| Compound | Space group | Functional | Plasma frequency [eV] | Rms Fermi velocity [×10⁵ m/s] | Resistivity times mean free path [×10⁻¹⁶ Ω m²] | Lowest plasma frequency [eV] | Highest plasma frequency [eV] | Resistivity times mean free path along best axis [×10⁻¹⁶ Ω m²] |
|---|---|---|---|---|---|---|---|---|
| LaNi4Sn2 | No. 140 | DFT-r2SCAN | 3.07 | 3.32 | 18.3 | 2.79 | 3.56 | 14.1 |
| Ba3Cu9Zn2 | No. 71 | DFT-r2SCAN | 3.52 | 5.06 | 21.6 | 2.30 | 4.44 | 14.4 |
| SrNi4P2 | No. 65 | DFT-r2SCAN | 3.95 | 3.33 | 11.4 | 3.52 | 4.41 | 8.49 |
| Sr2Cu9Al | Cmmm | DFT-r2SCAN | 5.25 | 6.01 | 12.2 | 4.28 | 6.16 | 9.28 |
| Hf2ZrInN | P4/mmm | DFT-r2SCAN | 2.12 | 2.74 | 36.3 | 2.06 | 2.23 | 33.3 |
| θ-CuGa2 | - | DFT-r2SCAN | 7.95 | 12.6 | 10.1 | 6.59 | 8.55 | 9.00 |
| CuMnTe4 | P2/m | r²SCAN+rVV10 | 3.50 | 5.12 | 22.8 | 3.11 | 3.71 | 20.4 |
| VRhPt | Cmcm | DFT-r2SCAN | 4.74 | 3.92 | 8.99 | 2.90 | 6.36 | 5.17 |
| Sc4Ru3Ir | I4/mmm | DFT-r2SCAN | 6.72 | 7.05 | 8.17 | 6.54 | 6.81 | 7.92 |
| YPt5Al2 | No. 139 | DFT-r2SCAN | 4.18 | 7.35 | 23.2 | 4.13 | 4.27 | 21.9 |
| Mg2Au9Zn | No. 123 | DFT-r2SCAN | 7.69 | 11.4 | 9.71 | 7.69 | 7.70 | 9.67 |
| Bi2ZnO6 | P42/mnm | DFT-r2SCAN | 0.65 | 2.39 | 433 | 0.64 | 0.65 | 381 |
| Pd15PtZn4 | No. 123 | DFT-r2SCAN | 4.52 | 3.05 | 8.90 | 4.04 | 4.74 | 8.38 |
| FePt9Zn2 | No. 123 | DFT-r2SCAN | 4.17 | 3.51 | 11.3 | 3.01 | 4.64 | 9.20 |
| Sc12ZnIn3 | No. 123 | DFT-r2SCAN | 2.29 | 2.52 | 26.4 | 2.07 | 2.39 | 23.9 |
| CsPt4O8 | No. 166 | DFT-r2SCAN | 0.48 | 0.55 | 134 | 0.21 | 0.57 | 100 |
| LaZnAl3 | No. 107 | DFT-r2SCAN | 3.29 | 5.66 | 27.1 | 3.05 | 3.41 | 25.9 |
| ScMnGa | P63/mmc | DFT-r2SCAN | 2.65 | 2.70 | 20.7 | 1.99 | 3.63 | 12.5 |
| Sc5Pd6Al | No. 71 | DFT-r2SCAN | 4.78 | 5.19 | 11.9 | 4.22 | 5.54 | 9.21 |
| RhPt5B3 | No. 12 | DFT-r2SCAN | 4.54 | 6.66 | 16.8 | 3.12 | 5.22 | 13.0 |
| Ti6NbAl5 | No. 65 | DFT-r2SCAN | 1.94 | 1.73 | 24.3 | 1.89 | 2.02 | 22.4 |
| La2AlSi2 | No. 55 | DFT-r2SCAN | 2.57 | 4.05 | 31.6 | 2.27 | 2.89 | 23.2 |
| CrCo3Ni12 | No. 123 | DFT-r2SCAN | 4.21 | 2.66 | 9.55 | 3.34 | 4.59 | 7.78 |
| La5Mg4Ag | P4/mmm | DFT-r2SCAN | 3.19 | 3.89 | 21.5 | 3.16 | 3.24 | 20.2 |